{"formula": "K4YU3S8", "sg": "No. 166", "xc": "r²SCAN+rVV10", "total magnetic moment [μB/formula unit]": 9.00}
{"formula": "Ce2Mn3Cu9As7", "sg": "P-6", "xc": "DFT (r2SCAN)", "net moment per formula unit [μB]": 0.00}
{"formula": "LaV2Ru2Ge", "sg": "No. 63", "xc": "r²SCAN+rVV10", "magnetic moment per formula unit [μB]": 0.00}
{"formula": "NbIrCoAl", "sg": "No. 131", "xc": "DFT (LDA)", "remark": "another spin order may be lower", "magnetic moment [μB per formula unit]": 1.47}
{"formula": "WCo5", "sg": "Cmmm", "xc": "DFT-PBEsol", "remark": "another spin order may be lower", "net magnetic moment [μB/formula unit]": 3.72}
{"formula": "epsilon-zirconium dihydride", "sg": "No. 139", "xc": "DFT (r2SCAN)", "total magnetic moment [μB per formula unit]": 0.00}
{"formula": "ScZn2Ga", "sg": "No. 63", "xc": "DFT (r2SCAN)", "net moment m per formula unit [μ_B]": 0.00}
{"formula": "Rb3Th2PuSe6", "sg": "C2/m", "xc": "r²SCAN+rVV10", "net moment m per formula unit [μ_B]": 0.00}
{"formula": "Sr2Au3Bi", "sg": "Pmmn", "xc": "DFT (r2SCAN)", "total magnetic moment [μB/formula unit]": 0.00}
{"formula": "Mn13Ge2", "sg": "No. 12", "xc": "DFT (r2SCAN)", "remark": "the magnetic order is undecided", "total spin moment [μB/formula unit]": 0.00}
{"formula": "Y4CoSi2", "sg": "P-6", "xc": "DFT (r2SCAN)", "remark": "the magnetic order is undecided", "total magnetic moment per formula unit [μB]": 1.17}
{"formula": "Magnéli phase V7O13", "xc": "DFT (r2SCAN)", "magnetic moment [μB per formula unit]": 9.0}